| crystal | symmetry | system | theory | remark | result | measured |
|---|---|---|---|---|---|---|
| NaH5P2O6 | Cc | - | r2SCAN | - | electric field gradient V<sub>zz</sub> at Na 0.31 ×10²¹ V/m²; EFG asymmetry (Na) 0.02; absolute value of eQV_zz/h at the sodium nucleus 0.790 MHz; Na NQR frequency ν<sub>NQR</sub> (highest line) 0.395 MHz | - |
| rhombohedral HfH<sub>2</sub>Se | R3m | - | r2SCAN | - | valence-band hole effective mass within the ab plane 0.45 m0; c-axis hole mass m<sub>h</sub>,c 1.5 m0 | - |
| cubic TiZnF<sub>6</sub> | Fm-3m | - | r2SCAN | - | shear modulus G 37.2 GPa; Young modulus 98.9 GPa; Poisson coefficient 0.33; mass per unit volume 3.24 g/cm³; bulk modulus of elasticity 95.8 GPa; universal anisotropic index 2.5 | - |
| sinoite (Si<sub>2</sub>ON<sub>2</sub>) | - | - | HSE06 | - | theoretical band-gap energy 6.6 eV | - |
| monoclinic Mo<sub>2</sub>NbTa<sub>2</sub> | C2/m | - | r2SCAN | - | ρλ along the worst axis 9.30 ×10⁻¹⁶ Ω m² | - |
| orthorhombic CrSc<sub>2</sub>TeO<sub>8</sub> | Cmmm | - | r2SCAN | - | conduction-band effective mass 3.80 m0 | - |
| BiSc6O12 | R-3 | - | r2SCAN | - | pressure coefficient of the highest-frequency mode 7.8 cm-1/GPa; Grüneisen parameter γ<sub>i</sub> of the highest-wavenumber mode 1.85; B 156 GPa | - |
| triclinic C<sub>18</sub>H<sub>13</sub>Br | P-1 | - | r²SCAN+rVV10 | - | conduction-band effective mass 2.60 m0 | - |
| rhombohedral CoMo | R-3m | - | rSCAN | not the ground state | density of states within about 0.2 eV of the Fermi energy 0.835 states/eV per atom; Fermi velocity averaged over the Fermi surface 5.058 10⁵ m/s; degree of spin polarisation around E<sub>F</sub> -3.96 %; maximum site-projected spin moment 1.680 μ_B | - |
| orthorhombic CdGdFrTe<sub>3</sub> | Cmcm | - | r²SCAN+rVV10 shifted to the HSE06 gap | - | theoretical absorption threshold measured from the band-gap energy 0.18 eV; threshold energy for direct absorption of 10 per micrometer 2.91 eV; direct contribution to the absorption coefficient at 589 nm 0.00 per μm; ideal solar conversion efficiency of a 0.5 micron thick PV cell without phonon-assisted absorption 12.7 % | - |
| triclinic ordered Ba<sub>2</sub>Sn<sub>0.75</sub>Ge<sub>0.25</sub>P<sub>2</sub> | P1 | (001) biaxial strain, ε<sub>∥</sub> = -2.4%, ε<sub>⊥</sub> = 0 | r2SCAN | doubtful | elastic strain energy 11.92 meV per atom | - |
| MgAu(110)/WSe<sub>2</sub>(0001) junction | - | - | r²SCAN+rVV10 | - | minimum interfacial distance 2.87 angstrom; interfacial dipole -0.0159 eV | - |
| PdAu2Al6 | C2/m | neutral Al vacancy (next to 6 Al, 2 Au and 2 Pd), 45-atom cell | HISS | - | density of states within about 0.4 eV of the Fermi energy 0.283 states/eV per atom | - |
| orthorhombic CoZrSc<sub>2</sub> | Pnma | - | r2SCAN | - | CIELAB lightness 78; CIELAB red-green coordinate a* 1; b* 1; C*<sub>ab</sub> 2 | - |
| orthorhombic SnMg<sub>2</sub>S<sub>4</sub> | Pnma | - | HSE06 | - | ε<sub>∞</sub> 4.98; refractive index n 2.23; refractive index anisotropy (Δn) 0.181; reflectance in the transparent region below the gap 0.145; optical polarizability 20.8 Å³ per formula unit | - |
| MoGe<sub>2</sub>(001)/AgGaTe<sub>2</sub>(101) junction | - | - | r²SCAN+rVV10 | this method failed a lab check: work of separation | work per unit area to separate the interface into two free surfaces 1.51 J m⁻² | - |
| tetragonal AlMn<sub>3</sub>Cr<sub>2</sub> | P4/mmm | under 10 GPa | rSCAN | - | density of states within about 0.2 eV of the Fermi energy 0.508 states/eV per atom | - |
| ScPt(110)/SrS(100) junction | - | - | r²SCAN+rVV10 | - | minimum interfacial distance 2.74 angstrom; interfacial dipole 1.36 eV | - |
| tetragonal GaTi<sub>4</sub>Ge<sub>7</sub> | I-4m2 | - | r2SCAN | - | interband ε<sub>2</sub> at 0.5 eV 41; interband ε<sub>2</sub> at 0.75 eV 41; interband ε<sub>2</sub> at 1 eV 38; interband ε<sub>2</sub> at 1.25 eV 33; interband ε<sub>2</sub> at 1.5 eV 28; interband ε<sub>2</sub> at 2 eV 28 | - |
| orthorhombic InAuNiPd | Pmmm | - | PBEsol | - | lattice parameter a 3.769 angstrom; b lattice parameter 3.993 angstrom; unit-cell edge length c 4.072 angstrom; mass per unit volume 12.92 g/cm³; mean NN distance 2.746 angstrom | - |
| triclinic C<sub>11</sub>H<sub>18</sub>N<sub>2</sub>O<sub>2</sub> | P-1 | - | r²SCAN+rVV10 | - | 2p orbital population per N atom (occupied states) 3.9; occupied N 2p band center relative to the valence band maximum -4.96 eV | - |
| monoclinic Rh<sub>8</sub>RuOs | P2/m | under biaxial strain of -3% in the (100) plane | r2SCAN | - | lattice parameter a 4.736 angstrom; b lattice parameter 2.605 angstrom; unit-cell edge length c 10.77 angstrom; mass per unit volume 14.07 g/cm³; mean NN distance 2.604 angstrom; distance from osmium to the closest atom in its first coordination shell 2.605 angstrom | - |
| monoclinic Cu<sub>5</sub>YBa<sub>2</sub>S<sub>6</sub> | C2/m | - | r2SCAN | - | E<sub>hull</sub> 5 meV per atom; E<sub>coh</sub> 4.55 eV per atom; mass per unit volume 5.14 g/cm³ | - |
| triclinic Ag<sub>5</sub>AsSe<sub>4</sub> | P1 | - | r²SCAN+rVV10 | - | Pugh ratio (K/G) 3.26; speed of longitudinal sound waves 2.62 km s⁻¹; shear wave velocity 1.22 km s⁻¹; average sound velocity 1.38 km s⁻¹; θ<sub>Debye</sub> 146 K; minimum phonon thermal conductivity 0.36 W/(m·K) | - |
| monoclinic NiPtTi<sub>6</sub>Si<sub>8</sub> | Pm | Ni<sub>Si</sub>[0] defect (site 7 of 8), 32-atom supercell | PBEsol | - | density of states within about 0.4 eV of the Fermi energy 0.603 states/eV per atom | - |
| half-Heusler CoTiAs | - | - | optB88-vdW | - | lowest q = 0 optical phonon frequency ν<sub>opt</sub> (minus sign if imaginary) 248.0 cm⁻¹ | - |
| orthorhombic Al<sub>4</sub>IrRh<sub>3</sub> | Pmmm | - | r2SCAN | - | DOS at E<sub>F</sub> with SOC 0.24 per eV per atom; cohesive energy E<sub>c</sub> including the spin-orbit interaction 5.69 eV per atom | - |
| Hf on AlGaAs2(001) | - | - | r²SCAN with HSE06 band edges | this method failed a lab check: a barrier's change between two contacts on one III–V crystal; this method failed a lab check: a barrier's change between two nitrides or other such compounds on Si or Ge | n-SBH 0.677 eV; p-SBH 1.06 eV | - |
| tetragonal Ti<sub>4</sub>As<sub>5</sub> | I4/m | - | r2SCAN | - | lowest q = 0 optical phonon frequency ν<sub>opt</sub> (minus sign if imaginary) 100.6 cm⁻¹ | - |
| C18H36La2O18S6 | P-1 | - | r²SCAN+rVV10 | - | elastic constant C<sub>11</sub> 30.3 GPa; elastic constant C<sub>12</sub> 14.2 GPa; elastic constant C<sub>13</sub> 19.7 GPa; elastic constant C<sub>22</sub> 41.5 GPa; elastic constant C<sub>23</sub> 21.8 GPa; elastic constant C<sub>33</sub> 71.9 GPa | - |
| hexagonal ordered InTe<sub>0.5</sub>Se<sub>0.5</sub> | P-6m2 | free holes | r²SCAN + spin-orbit coupling | The undoped crystal's own electrons and holes change the coefficient by 10 μV/K or more up to 10¹⁸ per cm³ at 600 K and up to 10¹⁹ at 900 K, and the second set's often at heavier doping and lower temperature too. Those values, of which some even have their sign reversed, hang on the gap, and on giving electrons and holes the same relaxation time. r2SCAN usually makes a gap too narrow. HSE06 gives these bands a gap of 0.59 eV | absolute Seebeck coefficient S(T = 900 K) at doping level N = 1e+19 cm⁻³ 266 uV/K; absolute Seebeck coefficient S(T = 900 K) at doping level N = 1e+20 cm⁻³ 152 uV/K; absolute Seebeck coefficient S(T = 900 K) at doping level N = 1e+21 cm⁻³ 56 uV/K | - |
| Ca3Ti2O7 | Imm2 | - | r²SCAN shifted to the HSE06 gap | - | index of refraction along a at a wavelength of 589 nm 2.15; b-axis refractive index at 589 nm 2.19; refractive index n in the crystallographic c direction at λ = 589 nm 2.14 | Ca3Ti2O7 (Cmc21): refractive index = 2.22 (at 589 nm, in the basal plane), refractive index = 2.16 (at 589 nm, along c) |